First-principles data

## orthorhombic Mn₂InB₂ in #65
hybrid DFT (HSE06) results
unit cell volume: 101.6 Å³
number of formula units Z: 2

## WMo in Cmmm
DFT (r2SCAN) results
cell volume V (4 atoms): 63.36 Å³

## TmCu4Al8 in I4/mmm
DFT (r2SCAN) results
unit cell volume (Z = 2): 385.6 Å³

## monoclinic CuCd₂GaTeS₃ in #8
DFT (PBEsol) results
unit-cell volume: 374.0 Å³
number of atoms in the cell: 16

## VB3 in R-3m
DFT (PBEsol) results
volume of the unit cell (hexagonal axes): 197.8 Å³
number of atoms in the cell: 24

## orthorhombic Ru₃Co in #44
SevenNet-0 (machine-learned potential) results
remark: doubtful: it relaxed to a cell whose proportions differ from the given one's by over 8%
unit cell volume (Z = 2): 104.1 Å³

## orthorhombic LAO in #74
hybrid DFT (HSE06) results
unit cell volume (20 atoms): 216.6 Å³

## CoNbTe2 in P21/c
r²SCAN+rVV10 results
unit cell volume: 364.8 Å³
number of atoms in the cell: 16

## orthorhombic TaZr₃Co₄ in #47
MACE-MPA-0 (machine-learned potential) results
unit cell volume (Z = 1): 126.2 Å³

## orthorhombic MgAlSbTe in #29
r²SCAN+rVV10 results
conventional cell volume (16 atoms): 499.8 Å³

## TiSn3Se8 in R-3m
SevenNet-0 (machine-learned potential) results
conventional cell volume (hexagonal axes): 968.2 Å³
number of formula units Z: 3

## orthorhombic SrYCuSe₃ in #63
DFT (PBEsol) results
unit cell volume (24 atoms): 563.5 Å³